1. Cu2AlTeSe2 in Cmc21: r2SCAN meta-GGA density of states at the Fermi level with spin-orbit coupling 0.53 per eV per atom
2. monoclinic Ca₄Pt₄Si₃ in C2/c: r2SCAN meta-GGA density of states at the Fermi level with spin-orbit coupling 0.24 per eV per atom, atomisation energy per atom including spin-orbit effects 4.97 eV per atom
3. MgCrPt6 in P4/mmm: r2SCAN meta-GGA density of states at the Fermi level with spin-orbit coupling 1.14 per eV per atom, atomisation energy per atom including spin-orbit effects 4.97 eV per atom
4. MnPt5 in P-62m: r2SCAN meta-GGA density of states at the Fermi level with spin-orbit coupling 1.31 per eV per atom, atomisation energy per atom including spin-orbit effects 5.07 eV per atom